{"compound": "SrAu2Ga", "space_group": "R-3m", "method": "HSE06", "wavenumber of the lowest-lying optical phonon at the Brillouin zone centre (negative if imaginary) [cm^-1]": 61.47}
{"compound": "KRhTe2", "space_group": "R-3m", "method": "PBEsol", "wavenumber of the lowest-lying optical phonon at the Brillouin zone centre (negative if imaginary) [cm^-1]": 86.16}
{"compound": "Sr3Ca3Pt3Ag2Au", "space_group": "C2", "method": "r²SCAN", "wavenumber of the lowest-lying optical phonon at the Brillouin zone centre (negative if imaginary) [cm^-1]": 50.78}
{"compound": "Cr4C5", "space_group": "I4/m", "method": "r²SCAN", "wavenumber of the lowest-lying optical phonon at the Brillouin zone centre (negative if imaginary) [cm^-1]": -139.4}
{"compound": "Cu3AsTe4", "space_group": "P-43m", "system": "at 0.5 GPa", "method": "SevenNet-0 (machine-learned potential)", "wavenumber of the lowest-lying optical phonon at the Brillouin zone centre (negative if imaginary) [cm^-1]": 29.58}
{"compound": "LaInWO6", "space_group": "P312", "method": "PET-OMat-S (machine-learned potential)", "wavenumber of the lowest-lying optical phonon at the Brillouin zone centre (negative if imaginary) [cm^-1]": 73.77}
{"compound": "Rh7Ga", "space_group": "Fm-3m", "system": "+0.8% uniaxial strain along [001]", "method": "PBEsol", "wavenumber of the lowest-lying optical phonon at the Brillouin zone centre (negative if imaginary) [cm^-1]": 114.1}
{"compound": "CdHg4Zn3Se8", "space_group": "R3m", "method": "Stillinger-Weber (force field)", "wavenumber of the lowest-lying optical phonon at the Brillouin zone centre (negative if imaginary) [cm^-1]": 18.18}
{"compound": "CaNi2Sn2O7", "space_group": "I4/mmm", "method": "SevenNet-0 (machine-learned potential)", "remark": "not the ground state", "wavenumber of the lowest-lying optical phonon at the Brillouin zone centre (negative if imaginary) [cm^-1]": -133.7}
{"compound": "KLaS2", "space_group": "R-3m", "system": "+3% uniaxial strain along [1-100]", "method": "PBEsol+D3", "wavenumber of the lowest-lying optical phonon at the Brillouin zone centre (negative if imaginary) [cm^-1]": 95.21}
{"compound": "MgLaNO", "space_group": "Pmc21", "method": "HSE06", "wavenumber of the lowest-lying optical phonon at the Brillouin zone centre (negative if imaginary) [cm^-1]": 88.93}
{"compound": "Cd2HgZnSe3S", "space_group": "Pmm2", "system": "+1.2% biaxial strain in the (001) plane", "method": "PBEsol", "wavenumber of the lowest-lying optical phonon at the Brillouin zone centre (negative if imaginary) [cm^-1]": 25.88}
{"compound": "RuPtP", "space_group": "F-43m", "method": "PBEsol", "wavenumber of the lowest-lying optical phonon at the Brillouin zone centre (negative if imaginary) [cm^-1]": 218.1}
{"compound": "CaRh3SiGe", "space_group": "P-6m2", "method": "HSE06", "wavenumber of the lowest-lying optical phonon at the Brillouin zone centre (negative if imaginary) [cm^-1]": 83.76}
{"compound": "Ru4Cu3Ag2", "space_group": "Imm2", "method": "PET-OMat-S (machine-learned potential)", "wavenumber of the lowest-lying optical phonon at the Brillouin zone centre (negative if imaginary) [cm^-1]": 87.31}
{"compound": "LaLu5IrS2", "space_group": "Amm2", "method": "PBEsol", "wavenumber of the lowest-lying optical phonon at the Brillouin zone centre (negative if imaginary) [cm^-1]": -42.74}